Computed values

With PET-OMat-S (machine-learned potential), we obtain for Zn2CdTe3 (I-4m2) a unit cell volume (Z = 2) of 380.3 Å³.
Calculations on Cd2ZnSTe2 (C222) with DFT (LDA) yield a unit cell volume (Z = 2) of 303.2 Å³ and a volume per atom of 25.27 Å³.